First-principles data

Formula & Symmetry & Case & Theory & Remark & Result \\
\hline
Y4Rh3Au & P4/mmm & neutral gold on the rhodium site (site 1 of 2), 32-atom supercell & vdW-DF2 & - & density of states within about 0.4 eV of the Fermi level 0.588 states/eV per atom \\
Zr3Ga2 & P4/mbm & - & DFT-r2SCAN & - & net moment 0.00 μB per atom \\
YTi3O6 & Ia-3 & - & r2SCAN+U & - & net moment 0.00 μB per atom \\
La3InS6 & P21212 & temp. 600 K & DFT-r2SCAN & - & median free path (heat carriers) 6.9 nm; median speed (heat carriers) 2.0 km/s; median lifetime (heat carriers) 3.8 ps \\
MnPd6Au5 & Cmmm & - & DFT-r2SCAN & - & sizes of spin moments (with spin-orbit coupling, Mn) 4.25 μB \\
ScVAu4 & P4/mmm & nickel-on-gold substitution (next to 5 Au, 4 Sc and 1 V), site fraction 1/16 & PET-OMat-S (machine-learned potential) & - & substitution energy 0.54 eV \\
K3MnCr2S6 & C2/m & - & DFT-r2SCAN & - & hole mass (along b) 2.2 m_e; hole mass (at 17° from [101]) 3.4 m_e; hole mass (at 7° from [10−1]) 9.9 m_e \\
InSbSe2 & R-3m & - & DFT-PBEsol & - & energy of formation -0.30 eV per atom \\
vacancy-ordered double perovskite Rb2WCl6 & Fm-3m & - & DFT-PBEsol & - & Poisson's ratio (Hill average) 0.278; longitudinal speed of sound in a polycrystal 2.523 km/s; transverse speed of sound in a polycrystal 1.399 km/s; elastic Debye temperature 155.6 K \\
Hg2MnZnS2Se2 & P1 & +3% equibiaxial strain in (001), other strain components zero & DFT-PBEsol & - & net moment 0.00 μB per atom \\
PdCrO4 & Cmmm & - & DFT-r2SCAN & - & mean on site force constant (Pd) 586 N/m; mean on site force constant (Cr) 309 N/m; mean on site force constant (O) 250 N/m \\
ordered Hf0.5Zr0.5N & P4/mmm & spin-orbit: if heavy & the Boltzmann equation for a metal (r2SCAN, scaled by Ziman's formula, with PBEsol's spin-orbit correction) & - & phonon-limited resistivity at 77 K by Ziman's formula in r2SCAN, with any correction for spin-orbit coupling 1.79 μΩ cm \\
InCuSb & F-43m & - & PET-OMat-S (machine-learned potential) & - & lowest optical phonon at the zone centre (negative if imaginary) 91.10 cm⁻¹ \\
RbCr2Cl6 & P-31m & - & DFT-HSE06 & - & calculated band gap 0.56 eV \\
K2NiF4-type C2S & - & arsenic-on-silicon substitution & r2SCAN with HSE06 band edges & - & zero phonon line (hole capture at charge -1) 3.85 eV; relaxation energy (hole capture at charge -1) 1.26 eV; mean phonon energy (hole capture at charge -1) 90 meV; lower bound on the Huang Rhys factor (hole capture at charge -1) 14.0; emission peak if radiative (hole capture at charge -1) 2.59 eV \\
K2GeAs2 & Ibam & - & r2SCAN and r2SCAN+rVV10 & - & static permittivity 10.4 \\
Rb2KIF6 & P-1 & - & DFT-r2SCAN & - & electron density of states mass 3.2 m_e; effective density of conduction states at 300 K 1.4e+20 per cm³; distance to the next conduction band 0.18 eV; hole mass 17 m_e; hole density of states mass 20 m_e; effective density of valence states at 300 K 2.2e+21 per cm³ \\
ordered Hf0.5Ti0.5Mo & Fm-3m & - & SevenNet-0 (machine-learned potential) & - & energy of formation -0.23 eV per atom \\
HfZr3Se6Te2 & P3m1 & sulfur-on-selenium substitution (site 2 of 6), site fraction 1/24 & SCAN+rVV10 & - & density of states within about 0.4 eV of the Fermi level 0.170 states/eV per atom \\
Tl3Np3TiS8 & R-3m & - & r2SCAN+rVV10 & - & calculated band gap 0.00 eV \\
Zr2BCl2 & R-3m & - & r2SCAN+rVV10 & - & plasma frequency 3.83 eV; rms Fermi velocity 6.87 ×10⁵ m/s; resistivity times mean free path 23.1 ×10⁻¹⁶ Ω m²; lowest plasma frequency 0.40 eV; highest plasma frequency 4.68 eV; resistivity times mean free path along best axis 15.5 ×10⁻¹⁶ Ω m² \\
PbPr2Se4 & I-42d & (100) slab & r2SCAN+rVV10 & 4f levels left out & surface ionization energy 5.08 eV \\
MgScInS4 & Imma & temp. 600 K & DFT-r2SCAN & - & lattice thermal conductivity 4.1 W/(m K); isotopically pure lattice thermal conductivity 4.1 W/(m K); lattice thermal conductivity in 100 nm grains 2.5 W/(m K); lattice thermal diffusivity 2.2 mm²/s; isochoric heat capacity 1.85 MJ/(m³ K); heat capacity weighted anharmonic linewidth percent of frequency 3.8 \\
Cu3NbSe3S & R3m & - & r2SCAN shifted to the HSE06 gap & - & calculated onset above band gap 0.65 eV; onset of direct absorption at 10 per μm 3.03 eV; direct absorption at 589 nm 0.00 per μm; efficiency of an ideal solar cell 0.5 μm thick by direct absorption 4.7 % \\
CuAg4 & P4/nmm & - & DFT-r2SCAN & - & mean interband ε2 from 800 to 2500 nm 4.2 \\
fluorine & P21/c & - & HSE06+D3(BJ) & - & lowest optical phonon at the zone centre (negative if imaginary) 27.43 cm⁻¹ \\
TiW3 & Immm & (112) slab, outermost layer TiW3, subsurface TiW3 & DFT-r2SCAN & - & surface energy 3.08 J/m² \\
Tl3Bi2PuSe6 & C2/m & - & r2SCAN+rVV10 & - & field gradient Vzz (Bi) -4.28 ×10²¹ V/m²; field gradient's asymmetry (Bi) 0.01; quadrupole coupling size (Bi) 43.7 MHz; highest NQR line (Bi) 7.28 MHz \\
Zr3NiSi2 & Pnma & - & DFT-r2SCAN & - & field gradient Vzz (Ni) 2.89 ×10²¹ V/m²; field gradient's asymmetry (Ni) 0.07; quadrupole coupling size (Ni) 11.3 MHz; highest NQR line (Ni) 5.66 MHz \\
La4Zr3O12 & P1 & magnesium-on-lanthanum substitution, Wyck. 1a, frac. coords. 0.56 0.09 0.26, most defect-favoring growth limit & r2SCAN with HSE06 band edges & further charges may be stable & formation energy with Fermi level at valence band top (charge +1) 1.54 eV; formation energy with Fermi level at valence band top (charge 0) 2.52 eV; formation energy with Fermi level at valence band top (charge -1) 3.51 eV \\
Fr2LiAlAs2 & Ibam & - & r2SCAN+rVV10 shifted to the HSE06 gap & - & calculated onset above band gap 0.17 eV; onset of direct absorption at 10 per μm 2.51 eV; direct absorption at 589 nm 2.1 per μm; efficiency of an ideal solar cell 0.5 μm thick by direct absorption 21.7 % \\
C19H16CrO3Si & P-1 & - & r2SCAN+rVV10 & - & electrons per atom (filled shells, C 2p) 2.9; band centre from the valence band top (filled shells, C 2p) -4.99 eV; electrons per atom (filled shells, O 2p) 4.5; band centre from the valence band top (filled shells, O 2p) -6.00 eV \\